Computed values

With r2SCAN, we obtain for Rb$_{4}$Y$_{3}$InO$_{8}$ [#166] a conventional cell volume (hexagonal axes) of 802.1 Å³ and a number of atoms in the cell of 48.
With PBEsol, we obtain for MnCoGe$_{2}$ [#191] a unit cell volume (12 atoms) of 166.7 Å³ and a volume per atom of 13.89 Å³.
Calculations on Ge$_{2}$Si [#119] with r2SCAN yield a unit cell volume (Z = 4) of 261.4 Å³.
Calculations on SrCuP [F-43m] with HSE06 yield a unit-cell volume of 283.6 Å³ and a number of formula units Z of 4.
Calculations on Mg$_{3}$Hg$_{2}$ZnTe$_{6}$ [#156] with PBE yield a volume of the unit cell of 411.6 Å³ and a number of atoms in the cell of 12.
With LDA, we obtain for InB$_{4}$N$_{5}$ [#119] a unit cell volume (20 atoms) of 143.8 Å³ and a volume per atom of 7.189 Å³.
With SevenNet-l3i5 (machine-learned potential), we obtain for IrSn$_{2}$ [#225] a volume of the unit cell (Z = 4) of 266.8 Å³.
Calculations on Mo$_{3}$CrAl$_{2}$C$_{2}$ [#156] with SevenNet-0 (machine-learned potential) yield a unit cell volume (Z = 1) of 102.7 Å³ and a volume per atom of 12.84 Å³.
With r2SCAN+U, we obtain for CuFeO$_{3}$ [#12] a volume of the unit cell of 225.8 Å³, a number of atoms in the cell of 20 and a volume per atom of 11.29 Å³.
With PBEsol, we obtain for AgBiW$_{2}$O$_{8}$ [#2] a unit-cell volume (12 atoms) of 162.2 Å³.
Calculations on CuGaTeSe [#25] with r2SCAN yield a cell volume (4 atoms) of 98.04 Å³ and a volume per atom of 24.51 Å³.
Calculations on CaNiSi2 [Cmcm] with r2SCAN yield a unit cell volume (16 atoms) of 266.7 Å³ and a volume per atom of 16.67 Å³.